DFT results

Calculations on ScSrNaBr6 in No. 163 with HSE yield a net moment of 0.00 μB per formula unit.
With GGA-PBEsol, we obtain for Cu2MnMgN in No. 123 a total magnetic moment of 0.00 μB per formula unit.
Calculations on LiTa7O12 in P-31m with r²SCAN yield a total spin moment of 0.00 μB per formula unit.
Calculations on AlZnNi3La in No. 10 with r²SCAN yield a total spin moment of 0.00 μB per formula unit.
With rev-vdW-DF2, we obtain for Ti3GeC2 in P63/mmc a magnetic moment of 0.00 μB/formula unit.
Calculations on Fe2MgTeCl4 in No. 5 with r²SCAN+U yield a net magnetic moment of 0.00 μB/formula unit.
Calculations on Ba2GdInSe5 in Cmc21 with optB88-vdW (remark: in its own antiferromagnetic order) yield a net magnetic moment per formula unit of 0.00 μB.
Calculations on SnCoO3 in No. 148 with PBEsol+SOC (remark: other calculations of this phase find no net moment) yield a total spin moment per formula unit of 3.00 μB.
Calculations on BiSbS2F2 in No. 4 with r²SCAN+D4 yield a magnetic moment per formula unit of 0.00 μB.
Calculations on SnAl12Sr8O24 in No. 221 with r²SCAN yield a magnetic moment of 0.00 μB/formula unit.
With r²SCAN, we obtain for Pt3Ga5Si in P3m1 a total magnetic moment of 0.00 μB per formula unit.
With PBE+U, we obtain for Mn3NiNaO8 in No. 8 (remark: another spin order may be lower) a net magnetic moment of 10.00 μB/formula unit.